According to r²SCAN, CdInPSe (space group R3m) has a bulk modulus of 59 GPa.
At the r²SCAN level, ordered Cr4In0.5Ga0.5 (space group P4/n) (periodic 2/2 multilayer) (remark: doubtful: two programs disagree under PBEsol) shows an extinction coefficient at 589 nm of 4.108.
At the r²SCAN level, Ti4ZnAlN2 (space group P-6m2) shows a resistivity times mean free path along worst axis of 36.3 ×10⁻¹⁶ Ω m².
At the r²SCAN level, rocksalt magnesium monosulfide shows an electron density of states mass of 0.77 m_e, an effective density of conduction states at 300 K of 1.7e+19 per cm³, a distance to the next conduction band of 1.40 eV, a hole mass of 1.0 m_e, a hole density of states mass of 3.6 m_e and an effective density of valence states at 300 K of 1.7e+20 per cm³.
At the r²SCAN with HSE06 band edges level, a native lithium interstitial (Li_{i}) in lithium triniobate (space group Cmcm) (at the allowed chemical potentials that minimize its formation energy) (remark: further charges may be stable) shows a formation energy with Fermi level at valence band top (charge +1) of -3.30 eV.
According to r²SCAN, LuCuO3 (space group Pbcm) ([010]–[001] shear strain: +1.5%) (remark: doubtful) has an electron effective mass of 3.38 electron masses.
According to r²SCAN, LaMg2Ni (space group Cmcm) has a percent change of axes for 1 percent of volume (a) of 0.34, a percent change of axes for 1 percent of volume (b) of 0.30 and a percent change of axes for 1 percent of volume (c) of 0.36.
According to r²SCAN, Sr2Al(CO3)F5 (space group P2_1/c) has an electron density of states mass of 1.6 m_e, an effective density of conduction states at 300 K of 4.9e+19 per cm³, a distance to the next conduction band of 0.00 eV, a hole mass of 7.4 m_e, a hole density of states mass of 11 m_e and an effective density of valence states at 300 K of 9e+20 per cm³.
At the r²SCAN level, Ca2PdSn (space group Amm2) shows a states at the Fermi level of 0.53 per eV per atom.
According to HSE06+D3, Bi4As2S3 (space group P-3m1) (elements: As and S) has an energy of the cheapest swap of As and S of -0.05 eV.
According to PBEsol+D3(BJ), Sb2N2TeSe (space group P-1) has an electron effective mass of 0.79 electron masses.
According to r²SCAN+D3(BJ), As5P3 (space group P3m1) (+2% uniaxial strain parallel to [11-20]) has a lowest optical phonon at the zone centre (negative if imaginary) of 82.61 cm⁻¹.
At the r²SCAN level, the (010) surface of Ir2Pt6BeSi3 (space group Cmmm) shows a surface energy of 2.13 J/m².
According to r²SCAN+D3(BJ), C4H5N3Se (space group P-1) (under an applied pressure of 4.5 GPa) has a lattice constant a of 6.155 Å, a lattice constant b of 6.226 Å, a lattice constant c of 6.458 Å, a density of 2.487 g/cm³, a mean distance to the nearest neighbour of 1.184 Å and a shortest distance from N to its first shell of neighbours of 1.030 Å.
According to r²SCAN+rVV10, Tl2MnTe2 (space group Ibam) has a largest spin moment within a sphere of 4.24 μB.
According to r²SCAN+rVV10 with HSE06 band edges, praseodymium on the potassium site (PrK) in K3Al2As3 (space group P2_1/m) (2e site (0.03, 0.25, 0.15)) (remark: further charges may be stable) has a unpaired electrons outside 4f shells (charge +2) of 0.00 and a unpaired electrons outside 4f shells (charge +1) of 1.
According to r²SCAN+rVV10, P6_3/mmc SrIn2P2(0001) grown on Fd-3m Ge(111) has a work of separation of 2.93 J/m², a shortest distance across of 2.62 Å and an interface dipole of -0.745 eV.
At the r²SCAN+SOC level, Fe3CoP4 (space group Pm) shows an orbital moments (spins along b, Co) of 0.008 μB.
According to HSE06+SOC, MgHgTe2 (space group P-4m2) has a undoped Seebeck coefficient (a, 600 K) of -674 μV/K, a undoped Seebeck coefficient (a, 900 K) of -438 μV/K, a undoped Seebeck coefficient (c, 600 K) of -645 μV/K and a undoped Seebeck coefficient (c, 900 K) of -416 μV/K.
According to r²SCAN, Cr2CoRu (space group Pmmm) has a site moments (Co) of 1.87 μB and a site moments (Ru) of 0.77 μB.
At the r²SCAN+rVV10 level, R-3 BaSnF6(11-20) grown on R-3 ZnPtF6(12-32) shows a work of separation of 0.560 J/m², a shortest distance across of 1.95 Å and an interface dipole of -0.684 eV.
According to PET-OMat-S+D3(BJ) (machine-learned potential), K4H4TeSSe2 (space group Cm) (remark: without LO-TO splitting) has a highest zone-center phonon of 2570 cm⁻¹.
At the r²SCAN level, LaRhGeN (space group P4/nmm) shows a field gradient Vzz (La) of -15.0 ×10²¹ V/m², a field gradient's asymmetry (La) of 0.00, a quadrupole coupling size (La) of 74.8 MHz, a highest NQR line (La) of 16.0 MHz, a field gradient Vzz (Rh) of 3.35 ×10²¹ V/m² and a field gradient's asymmetry (Rh) of 0.00.
According to r²SCAN, NdRu4B4 (space group I4_1/acd) has a states at the Fermi level per eV per atom of its element (Nd 5d) of 0.47, a states at the Fermi level per eV per atom of its element (Ru 4d) of 1.26 and a states at the Fermi level per eV per atom of its element (B 2p) of 0.22.